Computed values

TaOs3 [Pm-3m] was studied in LDA, where its unit cell volume (4 atoms) equals 57.75 Å³.
CaIn2Te3I2 [P3m1, No. 156] was studied in r2SCAN+rVV10, where its unit cell volume (8 atoms) equals 293.3 Å³.
Within r²SCAN, Eu2ZnSn3 [P63/mmc, No. 194] is found to have a volume of the unit cell of 342.6 Å³, a number of formula units Z of 2 and a volume per atom of 28.55 Å³.
Within PBEsol, AuPd2CoSn2 [P3m1, No. 156] is found to have a conventional cell volume of 96.58 Å³, a number of formula units Z of 1 and a volume per atom of 16.10 Å³.
wurtzite BeO was studied in PET-OMat-S (machine-learned potential), where its unit cell volume equals 28.25 Å³ and its number of formula units Z equals 2.
Within PET-OMAD-S (machine-learned potential), Cd4HgS4Te [Imm2, No. 44] is found to have a unit cell volume of 531.4 Å³ and a number of formula units Z of 2.
rock-salt KBr [Fm-3m] was studied in r²SCAN, where its unit-cell volume equals 288.6 Å³ and its number of formula units Z equals 4.
Within HSE03, NbMoGe2Si2 [Amm2] is found to have a volume of the unit cell of 176.2 Å³ and a number of formula units Z of 2.
Cr3O5 [P-1, No. 2] was studied in r2SCAN+U, where its unit cell volume equals 340.8 Å³ and its number of atoms in the cell equals 32.
Hf2Ni2GaSb [I-42d] was studied in PBEsol, where its unit cell volume (24 atoms) equals 415.7 Å³.
Within SevenNet-l3i5 (machine-learned potential), MgSe [R3m] is found to have a cell volume (hexagonal axes, 30 atoms) of 810.4 Å³ and a volume per atom of 27.01 Å³.
Within r2SCAN-L, Pt5InGe [P4/mmm, No. 123] is found to have a unit cell volume of 117.2 Å³ and a number of atoms in the cell of 7.
BiInS3 [Pnma, No. 62] was studied in rev-vdW-DF2, where its volume of the conventional unit cell equals 483.6 Å³ and its number of formula units Z equals 4.
CaMnSb2 [P4/nmm, No. 129] was studied in PBEsol (remark: not the ground state), where its cell volume equals 188.3 Å³ and its number of formula units Z equals 2.
tetragonal Heusler MnRh2Sb was studied in LDA, where its volume of the conventional unit cell (Z = 2) equals 116.2 Å³.
GaN3 [I4/mcm] was studied in HSE06, where its unit-cell volume (16 atoms) equals 244.6 Å³.
B2 RhGa [Pm-3m, No. 221] was studied in rev-vdW-DF2, where its unit cell volume equals 27.46 Å³ and its number of formula units Z equals 1.
Within PBE+U, Cu2MnTlF7 [C2/c, No. 15] is found to have a conventional cell volume (Z = 4) of 649.9 Å³.
AgGeP [R3m, No. 160] was studied in SOGGA, where its cell volume (hexagonal axes, Z = 3) equals 191.7 Å³.
NbVIrPt [Pmmm, No. 47] was studied in r²SCAN, where its unit-cell volume equals 60.20 Å³ and its number of formula units Z equals 1.
Within PBE0-1/3, Fr2TlScCl6 [Fm-3m] is found to have a unit cell volume of 1391 Å³ and a number of atoms in the cell of 40.
Within SCAN, BaPbMoWO8 [I-4, No. 82] is found to have a volume of the unit cell of 374.9 Å³ and a number of formula units Z of 2.
B2 CoAl [Pm-3m] was studied in LDA, where its cell volume equals 21.67 Å³ and its number of formula units Z equals 1.
Within r²SCAN, MgZn2O3 [Imm2, No. 44] is found to have a cell volume V (Z = 2) of 141.6 Å³.